Simulation summary

θ-CuGa2
functional: DFT-r2SCAN
cell volume (Z = 1): 45.63 Å³

rhombohedral AlInN4Y2 (R3m, No. 160)
functional: DFT-PBEsol
volume of the conventional unit cell (hexagonal axes): 297.2 Å³
number of atoms in the cell: 24

trigonal Al2Ge2Mg (P-3m1, No. 164)
functional: DFT-r2SCAN
unit cell volume: 98.30 Å³
number of atoms in the cell: 5

tetragonal EuNi2Sb2 (I4/mmm, No. 139)
functional: DFT-PBEsol
volume of the conventional unit cell: 198.1 Å³
number of formula units Z: 2
volume per atom: 19.81 Å³

rhombohedral In2O3 (R3m, No. 160)
functional: SevenNet-l3i5+D3(BJ) (machine-learned potential)
unit cell volume (hexagonal axes, 15 atoms): 206.4 Å³
volume per atom: 13.76 Å³

hexagonal Mo2SSe3 (P-6m2, No. 187)
functional: GFN1-xTB (tight binding)
remark: doubtful: it relaxed to a cell whose proportions differ from the given one's by over 8%
unit-cell volume: 235.4 Å³
number of formula units Z: 2
volume per atom: 19.62 Å³

hexagonal LaN4Sc3 (P-6m2, No. 187)
functional: SevenNet-0 (machine-learned potential)
unit-cell volume: 125.3 Å³
number of atoms in the cell: 8
volume per atom: 15.66 Å³

rhombohedral CoCu2Ni2 (R-3m, No. 166)
functional: PET-OMat-S (machine-learned potential)
conventional cell volume (hexagonal axes): 167.3 Å³
number of formula units Z: 3
volume per atom: 11.15 Å³

monoclinic F6GdLi3 (P21/m, No. 11)
functional: r2SCAN+rVV10
unit-cell volume (Z = 2): 212.4 Å³

CaLaIrSn (Pnma)
functional: DFT-r2SCAN
volume of the unit cell (16 atoms): 453.4 Å³

trigonal C3Ca2MgO9 (P31c, No. 159)
functional: DFT-r2SCAN
cell volume (30 atoms): 337.2 Å³
volume per atom: 11.24 Å³

tetragonal AsBr2SbSr4 (I-4m2, No. 119)
functional: DFT-HSE06
volume of the conventional unit cell: 560.6 Å³
number of formula units Z: 2
volume per atom: 35.04 Å³

rhombohedral Ag2GaLa4Pb (R-3m, No. 166)
functional: MACE-MPA-0 (machine-learned potential)
volume of the unit cell (hexagonal axes): 691.7 Å³
number of formula units Z: 3
volume per atom: 28.82 Å³

triclinic Mn2Pd6Sn (P-1, No. 2)
functional: DFT-r2SCAN
cell volume V (Z = 1): 139.0 Å³
volume per atom: 15.44 Å³

trigonal GeSi (P3m1, No. 156)
functional: SCAN
cell volume: 256.1 Å³
number of formula units Z: 6

Mg2NiS4 (Imma)
functional: DFT-r2SCAN
volume of the conventional unit cell (28 atoms): 528.6 Å³
volume per atom: 18.88 Å³

orthorhombic Eu2GePd (Amm2, No. 38)
functional: r2SCAN+rVV10
volume of the unit cell (8 atoms): 204.2 Å³

In8AlAs9 (I-4m2)
functional: r2SCAN+rVV10
unit cell volume: 988.2 Å³
number of formula units Z: 2
volume per atom: 27.45 Å³

hexagonal AlC4MoTi6 (P-6m2, No. 187)
functional: HISS
volume of the conventional unit cell: 147.1 Å³
number of formula units Z: 1

rhombohedral La3O6Y (R-3, No. 148)
functional: SCAN
cell volume (hexagonal axes, 60 atoms): 1041 Å³
volume per atom: 17.35 Å³

orthorhombic HfN8V6Zr (Fmmm, No. 69)
functional: SevenNet-0 (machine-learned potential)
unit cell volume: 608.6 Å³
number of atoms in the cell: 64
volume per atom: 9.509 Å³

cubic O2Ti (Fd-3m, No. 227)
functional: MACE-MPA-0 (machine-learned potential)
unit cell volume: 596.9 Å³
number of atoms in the cell: 24

In2Al2N3As (Cm)
functional: PET-OMat-S (machine-learned potential)
unit cell volume: 256.6 Å³
number of atoms in the cell: 16

tetragonal CrTiW6 (P4/mmm, No. 123)
functional: DFT-r2SCAN
conventional cell volume: 122.6 Å³
number of atoms in the cell: 8